Calculations on the ZnSnO₃ (010) surface (space group Pnc2) (11.7 Å film) with r2SCAN meta-GGA yield a surface electron affinity of 4.7 eV.